First-principles data

## CsTi3O(PO4)(P2O7)2 (Cm)
r²SCAN results
elastic constant (C44): 34.8 GPa
elastic constant (C55): 34.9 GPa
elastic constant (C66): 41.9 GPa
elastic constant (C15): 17.8 GPa
elastic constant (C25): 9.8 GPa
elastic constant (C35): -10.3 GPa

## Sc6FeCo5 (Immm)
r²SCAN results
elastic constant (C44): 58.2 GPa
elastic constant (C55): 69.3 GPa
elastic constant (C66): 57.3 GPa